{"compound": "AlCrF6", "space_group": "Fm-3m", "method": "DFT-r2SCAN", "volumetric mass density [g/cc]": 3.16, "energy relative to competing phases [meV atom⁻¹]": 30, "cohesive energy (E_coh) [eV per atom]": 4.99}
{"compound": "Li2Mo7N16NbV4", "space_group": "Amm2", "method": "DFT-r2SCAN", "volumetric mass density [g/cc]": 6.88, "energy relative to competing phases [meV atom⁻¹]": 42, "cohesive energy (E_coh) [eV per atom]": 5.69, "DOS at the Fermi level [per eV per atom]": 0.22}
{"compound": "rhombohedral Nb2O6Pb", "space_group": "R3m", "method": "r2SCAN+rVV10", "volumetric mass density [g/cc]": 6.71, "energy relative to competing phases [meV atom⁻¹]": 12, "cohesive energy (E_coh) [eV per atom]": 6.39, "experimental value": "density = 6.48 g/cm³ (changbaiite)"}
{"compound": "Ta18CdGe11", "space_group": "C2", "method": "DFT-r2SCAN", "volumetric mass density [g/cc]": 13.86, "energy relative to competing phases [meV atom⁻¹]": 132, "cohesive energy (E_coh) [eV per atom]": 6.50, "DOS at the Fermi level [per eV per atom]": 0.49}
{"compound": "non-crystalline tantalum hafnium zirconium oxide (Hf/(Ta+Hf+Zr) = 0.23, Zr/(Ta+Hf+Zr) = 0.1)", "method": "r2SCAN+rVV10", "remark": "a learned potential made the glass", "gravimetric density [g/cc]": 7.921, "Young's modulus of elasticity [GPa]": 104.483, "average number of nearest neighbors per cation": 5.933, "average bond length [Å]": 2.023, "formation energy E_f [eV per atom]": -3.225}
{"compound": "Cs2FeO6Se2", "space_group": "R-3m", "method": "DFT-PBEsol", "volumetric mass density [g/cc]": 5.069, "⟨dNN⟩ [Å]": 2.027, "unit-cell parameter a [Å]": 5.644, "unit cell dimension c [Å]": 20.50, "mean distance between the cesium site and the 3 closest atoms [Å]": 3.167}
{"compound": "Ga2Ge2Ta", "space_group": "Pn-3m", "method": "DFT-r2SCAN", "volumetric mass density [g/cc]": 7.44, "energy relative to competing phases [meV atom⁻¹]": 149, "cohesive energy (E_coh) [eV per atom]": 4.29, "DOS at the Fermi level [per eV per atom]": 0.46}
{"compound": "La2OSeF2", "space_group": "R-3m", "method": "DFT-r2SCAN", "volumetric mass density [g/cc]": 6.14, "energy relative to competing phases [meV atom⁻¹]": 16, "cohesive energy (E_coh) [eV per atom]": 6.25}
{"compound": "H2Hf3Mg2N8Ta2", "space_group": "Fmmm", "method": "DFT-r2SCAN", "volumetric mass density [g/cc]": 10.20, "energy relative to competing phases [meV atom⁻¹]": 162, "cohesive energy (E_coh) [eV per atom]": 6.06, "DOS at the Fermi level [per eV per atom]": 0.18}
{"compound": "MnPtO4", "space_group": "Pnc2", "method": "r2SCAN+U", "volumetric mass density [g/cc]": 8.76}
{"compound": "BiCGaO5", "space_group": "P21/c", "method": "r2SCAN+rVV10", "volumetric mass density [g/cc]": 6.10, "energy relative to competing phases [meV atom⁻¹]": 50, "cohesive energy (E_coh) [eV per atom]": 5.08}
{"compound": "Be2MgSb2", "space_group": "P-3m1", "method": "DFT-r2SCAN", "volumetric mass density [g/cc]": 4.674, "⟨dNN⟩ [Å]": 2.603, "unit-cell parameter a [Å]": 4.099, "unit cell dimension c [Å]": 6.981, "mean distance between the antimony site and the 4 closest atoms [Å]": 2.515}
{"compound": "Ag2Au2K4S3Se", "space_group": "Imm2", "method": "DFT-r2SCAN", "volumetric mass density [g/cc]": 5.109, "⟨dNN⟩ [Å]": 2.779, "unit-cell parameter a [Å]": 4.397, "lattice constant b [Å]": 18.46, "unit cell dimension c [Å]": 7.540, "S–neighbour distance averaged over the 3 closest atoms [Å]": 2.499}
{"compound": "non-crystalline Sb–Te–Se (57 at.% Sb, 13 at.% Te and 30 at.% Se)", "method": "r2SCAN+rVV10", "remark": "a learned potential made the glass", "gravimetric density [g/cc]": 5.741, "Young's modulus of elasticity [GPa]": 25.301, "average coordination number": 2.758, "average bond length [Å]": 2.796, "formation energy E_f [eV per atom]": -0.044}
{"compound": "CLaMn2Si2Y", "space_group": "Cm", "method": "DFT-r2SCAN", "volumetric mass density [g/cc]": 5.659, "⟨dNN⟩ [Å]": 2.188, "unit-cell parameter a [Å]": 10.95, "lattice constant b [Å]": 3.996, "unit cell dimension c [Å]": 7.064, "conventional unit-cell parameter β [degrees]": 129.6}
{"compound": "Ga7Ge2", "space_group": "P-1", "method": "DFT-r2SCAN", "volumetric mass density [g/cc]": 5.69, "energy relative to competing phases [meV atom⁻¹]": 76, "cohesive energy (E_coh) [eV per atom]": 2.99, "DOS at the Fermi level [per eV per atom]": 0.25}